Simulation summary

Task: estimate the DFT-PBEsol result for MoP [No. 225].
Answer: volume of the unit cell (8 atoms) 117.9 Å³

Task: estimate the PET-MAD-S 1.6 (machine-learned potential) result for BaCaTi2O6 [No. 121].
Answer: volume of the unit cell 240.8 Å³ and number of formula units Z 2

Task: estimate the DFT-r2SCAN result for Nb5Ge4 [No. 193].
Answer: cell volume V (18 atoms) 297.2 Å³

Q: What does MACE-MPA-0+D3(BJ) (machine-learned potential) give for Cs3BrI2 [No. 65]?
A: The unit cell volume is 539.2 Å³ and the number of formula units Z is 2.

Q: What does DFT-r2SCAN give for Ca2Ru2Zn [No. 71]?
A: The volume of the conventional unit cell (10 atoms) is 206.0 Å³.

Task: estimate the r2SCAN+rVV10 result for BaP2 [No. 14].
Answer: cell volume V 479.2 Å³ and number of atoms in the cell 18

Task: estimate the rVV10 result for Sn2PtWS3Se5 [No. 6].
Answer: unit cell volume (12 atoms) 289.4 Å³

Task: estimate the r2SCAN+rVV10 result for C4H6EuN3O7 [No. 154].
Answer: conventional cell volume (Z = 3) 639.5 Å³

Q: What does PET-OMAD-S (machine-learned potential) give for AlBAs2 [Cm]?
A: The volume of the conventional unit cell is 578.9 Å³, the number of atoms in the cell is 32 and the volume per atom is 18.09 Å³.

Task: estimate the r2SCAN+D3(BJ) result for CaNbRh2 [No. 123].
Answer: unit cell volume 72.04 Å³, number of formula units Z 1 and volume per atom 18.01 Å³

Q: What does DFT-PBEsol give for ordered Sc0.6Al0.4N [No. 12]?
A: The volume of the conventional unit cell is 202.1 Å³ and the number of atoms in the cell is 20.

Task: estimate the DFT-PBE result for TaWCo6 [No. 187].
Answer: unit cell volume (Z = 1) 94.13 Å³

Task: estimate the r2SCAN+rVV10 result for RbYHgTe3 [Cmcm].
Answer: volume of the conventional unit cell 836.4 Å³ and number of formula units Z 4

Q: What does DFT-r2SCAN give for Mn3O4 [No. 141]?
A: The unit cell volume is 311.6 Å³ and the number of atoms in the cell is 28.

Q: What does DFT-PBEsol give for Ba6Zn2CdIn3 [Immm]?
A: The unit-cell volume is 837.2 Å³ and the number of formula units Z is 2.

Task: estimate the DFT-PBEsol result for Ti6N5 [No. 12].
Answer: unit cell volume 222.6 Å³ and number of atoms in the cell 22

Task: estimate the DFT-PBE result for TaOsSb [F-43m].
Answer: cell volume V (12 atoms) 241.6 Å³ and volume per atom 20.13 Å³

Q: What does DFT-HSE06 give for alpha-B2O3?
A: The conventional cell volume is 143.1 Å³ and the number of atoms in the cell is 15.

Task: estimate the DFT-r2SCAN result for Hf2RuAu2 [No. 139].
Answer: cell volume V 178.9 Å³, number of formula units Z 2 and volume per atom 17.89 Å³

Q: What does DFT (LDA) give for ZrMnZn3Cu [No. 160]?
A: The unit cell volume (hexagonal axes) is 243.4 Å³ and the number of atoms in the cell is 18.

Q: What does DFT-r2SCAN give for Dy5Lu3Ir2Al2 [No. 216]?
A: The unit-cell volume (Z = 8) is 2371 Å³.

Task: estimate the DFT-PBEsol result for Pb3MgS3Se [No. 160].
Answer: volume of the conventional unit cell (hexagonal axes) 582.5 Å³, number of atoms in the cell 24 and volume per atom 24.27 Å³

Q: What does DFT-PBE give for MgZrOs2C4 [No. 99]?
A: The volume of the conventional unit cell (Z = 1) is 98.21 Å³.

Task: estimate the DFT-r2SCAN result for Ni11O10 [P-3m1].
Answer: volume of the conventional unit cell 193.0 Å³ and number of atoms in the cell 21

Q: What does DFT (LDA) give for ZrS2 [No. 164]?
A: The cell volume V (3 atoms) is 62.75 Å³ and the volume per atom is 20.92 Å³.

Q: What does DFT (LDA) give for K2SCl6 [Fm-3m]?
A: The volume of the unit cell is 814.6 Å³ and the number of atoms in the cell is 36.

Q: What does DFT-PBE give for LiNbO2 [P63/mmc]?
A: The unit cell volume is 79.00 Å³ and the number of formula units Z is 2.

Q: What does r2SCAN+rVV10 give for CsAgSn [No. 129]?
A: The unit cell volume is 210.8 Å³ and the number of atoms in the cell is 6.

Q: What does PET-OMat (a learned potential that was trained on PBE), at its own relaxed structure and not DFT's give for C40 NbSi2 [P6222]?
A: The cell volume V is 133.2 Å³, the number of formula units Z is 3 and the volume per atom is 14.80 Å³.

Q: What does mBEEF give for La2O2ClI [No. 99] (remark: doubtful: it relaxed to a cell whose proportions differ from the given one's by over 8%)?
A: The cell volume V is 148.0 Å³ and the number of formula units Z is 1.

Q: What does DFT-PBEsol give for La2TaNbSe8 [No. 5]?
A: The conventional cell volume is 617.7 Å³ and the number of formula units Z is 2.

Q: What does AM05 give for cubic perovskite CsCdBr3?
A: The conventional cell volume is 172.2 Å³ and the number of formula units Z is 1.